Computed values

crystal, space group, case, functional, remark, result
ordered YIn₀.₈Al₀.₂, P4/mmm, -, r²SCAN, -, density of states at the Fermi energy 0.43 per eV per atom
NaBiSiS4, P21/c, -, r²SCAN, -, shortest Si–S bond length 2.10 Å; shortest Bi–S bond length 2.71 Å; shortest Na–S bond length 2.95 Å
Ti₅Ge₃N, P6₃/mcm, -, r²SCAN, -, ε2 at 0.5 eV excluding the intraband (Drude) term 43; ε2 at 0.75 eV excluding the intraband (Drude) term 34; ε2 at 1 eV excluding the intraband (Drude) term 26; ε2 at 1.25 eV excluding the intraband (Drude) term 21; ε2 at 1.5 eV excluding the intraband (Drude) term 27; ε2 at 2 eV excluding the intraband (Drude) term 19
Nb₂Ni, I4/mcm, -, PET-OMat-S (machine-learned potential), without LO-TO splitting, top zone-centre optical mode 319 cm-1
SmHoNCl₃, C2/m, -, r2SCAN+rVV10, -, shortest Ho–N bond length 2.21 Å; shortest Sm–N bond length 2.34 Å; shortest Ho–Cl bond length 2.73 Å; shortest Sm–Cl bond length 2.81 Å
Al₂O₃/GaP(001), -, -, r2SCAN with dielectric-dependent hybrid r2SCAN band edges, a learned potential made the glass; this method failed its lab check, VBO (GaP relative to Al₂O₃) 3.56 eV; internal photoemission barrier 3.80 eV
BaAu4Bi, F-43m, -, r²SCAN, -, density of states at the Fermi energy 0.31 per eV per atom
w-BN, -, p-type transport, HSE06 + spin-orbit coupling, -, thermoelectric power at 600 K and a carrier density of 1e+18 cm⁻³ 631 μV K⁻¹; thermoelectric power at 600 K and a carrier density of 1e+19 cm⁻³ 433 μV K⁻¹; thermoelectric power at 600 K and a carrier density of 1e+20 cm⁻³ 240 μV K⁻¹; thermoelectric power at 600 K and a carrier density of 1e+21 cm⁻³ 87 μV K⁻¹
Y₂Ir₃Ge₄, Cmce, -, r²SCAN, -, density of states at the Fermi energy 0.36 per eV per atom
α-V₃S, -, -, r²SCAN, -, resistivity at 300 K with current parallel to a 240 micro-ohm cm; ρ (I ∥ c) at 300 K 130 micro-ohm cm
(100) ordered Hg₀.₈Zn₀.₂S surface, I4̄m2, 6.1 Å thick, HSE06, -, calculated energy gap 1.88 eV
SrMgGa₂, Pnma, -, r²SCAN, -, interband ε2 averaged over 800–2500 nm 28